{"formula": "La2Rh3ZnP4", "sg": "P-4m2", "xc": "r²SCAN", "interband imaginary permittivity ε″ at 0.5 eV": 41, "interband imaginary permittivity ε″ at 0.75 eV": 25, "interband imaginary permittivity ε″ at 1 eV": 24, "interband imaginary permittivity ε″ at 1.25 eV": 21, "interband imaginary permittivity ε″ at 1.5 eV": 16, "interband imaginary permittivity ε″ at 2 eV": 13}
{"formula": "Ag₂HgSiS₄", "sg": "#31", "xc": "r²SCAN", "maximum phonon wavenumber [cm⁻¹]": 534, "highest longitudinal-optic mode frequency at the Brillouin zone centre [cm⁻¹]": 534, "first moment of the normalized phonon density of states [cm⁻¹]": 198, "Debye temperature θ_D from the average phonon frequency [K]": 380, "largest frequency gap in the phonon band structure [cm⁻¹]": 95, "ZPE [meV atom⁻¹]": 36.9}
{"formula": "Li3TlTiS4", "sg": "P-43m", "case": "F on S's site, in the growth that favours it most", "xc": "r2SCAN+rVV10 with HSE06 band edges", "ΔH_f (E_F = E_VBM + E_g/2) [eV]": 1.14}
{"formula": "La₄PSbAs₂", "sg": "#65", "case": "biaxially strained by -2.25% in the (001) plane, cell otherwise fixed", "xc": "r²SCAN", "density of electronic states g(E) within roughly 0.2 eV on either side of the Fermi level [states/eV per atom]": 0.066, "strain-induced change in total energy [meV atom⁻¹]": 16.44, "mean in-plane stress σ_∥ (positive = tensile) [GPa]": -3.991}
{"formula": "CrCoRu", "sg": "P21/m", "xc": "r²SCAN", "product of resistivity and electron mean free path along the least favourable axis [×10⁻¹⁶ Ω m²]": 11.7, "transport spin polarization P_t [%]": 18}
{"formula": "HfGa₇", "sg": "#225", "xc": "r²SCAN", "unscreened Drude plasma energy [eV]": 7.05, "energy of the lowest plasmon mode [eV]": 14.37, "localized surface plasmon resonance quality factor −ε_1/ε_2 at 633 nm": 1.4, "solar absorptivity of the opaque material [%]": 18, "daylight transmission at 10 nm thickness [%]": 13, "interband ε_2 averaged over 800–2500 nm": 99}
{"formula": "Cu₂B₂Se₃S", "sg": "#5", "xc": "r²SCAN", "formation enthalpy [eV/atom]": -0.25}
{"formula": "Ba3Sn8Bi", "sg": "P3m1", "xc": "r²SCAN", "interband imaginary permittivity ε″ at 0.5 eV": 101, "interband imaginary permittivity ε″ at 0.75 eV": 61, "interband imaginary permittivity ε″ at 1 eV": 49, "interband imaginary permittivity ε″ at 1.25 eV": 42, "interband imaginary permittivity ε″ at 1.5 eV": 34, "interband imaginary permittivity ε″ at 2 eV": 26}
{"formula": "KP3O8", "sg": "C2/m", "xc": "r²SCAN", "formation enthalpy [eV/atom]": -2.30}
{"formula": "LaSe2F", "sg": "P-1", "xc": "r2SCAN shifted to the HSE06 gap", "n(0)": 2.43, "optical permittivity ε_opt": 5.92, "index of refraction at 589 nm": 2.68, "long-wavelength Δn": 0.360, "optical anisotropy Δn (589 nm)": 0.521, "optical absorption edge at 1 μm⁻¹ (direct transitions only) [eV]": 2.17}
{"formula": "La₂SnS₅", "sg": "#55", "case": "n-type carriers", "xc": "HSE06 with spin–orbit coupling", "(S²σ/τ)_max at T = 900 K subject to abs(S) ≥ 100 μV/K [×10¹⁰ W/(m K² s)]": 11}
{"formula": "chalcopyrite ZnSiAs₂", "sg": "#122", "case": "Ir-for-Si substitution, 1-in-8 replacement", "xc": "LDA", "remark": "doubtful", "net spin magnetisation per cell [μ_B]": 0.441, "largest local spin magnetic moment μ_spin [μ_B]": 0.140}